Mn₂BeP₂ (Ibam)
functional: r2SCAN
V/N: 16.7 Å³ per atom

rock-salt lanthanum monotelluride
functional: HSE06
theoretical electronic band gap: 0.00 eV
measured: band gap = 0 eV (NaCl type, a metal, no gap)

Cs₄HgTe₂I₂ (I4/mmm)
functional: HSE06
theoretical electronic band gap: 2.25 eV

InAl₂PAs₂ (I4̄m2), +0.75% biaxial strain in the (001) plane
functional: PBEsol
wavenumber of the lowest-lying optical phonon at the Brillouin zone centre (negative if imaginary): 62.44 cm^-1
isotropic average of the lattice thermal conductivity tensor at 300 K: 17.23 W/mK
κ_L perpendicular to c at 300 K: 20.48 W/mK
average κ_L at 300 K (isotopically pure): 17.25 W/mK

Zn4SnGeSi2N8 (P1)
functional: PBE
V/N: 11.7 Å³ per atom

RbTiF5 (P63/m)
functional: r²SCAN+U
V/N: 16.8 Å³ per atom

zinc-blende beryllium telluride, -1% uniaxial strain along [111]
functional: CHGNet 0.3.0 (machine-learned potential)
V/N: 22.4 Å³ per atom

Rb₂AgAuI₆ (P2₁)
functional: r²SCAN+rVV10
enthalpy of formation: -0.76 eV/atom

RuOsTe₄ (P2/m), species: H2O, start: crystal
functional: r2SCAN
energy release (−ΔE) on reactive uptake of H₂O: 0.65 eV per molecule
gravimetric H₂O uptake in the first step: 0.0 %

BiThN (P4/nmm)
functional: r²SCAN+rVV10
total solar absorptance of a smooth, flat surface: 40 %
plasmonic quality factor −ε_1/ε_2 at 633 nm: 0.00
633 nm reflectivity: 60 %

AgMnF6 (P-1)
functional: r²SCAN+U
mass density: 4.53 g/cc
energy relative to competing phases: -54 meV atom⁻¹

KTl₂ (Fd3̄m)
functional: r2SCAN
DOS(E_F): 0.599 per eV per atom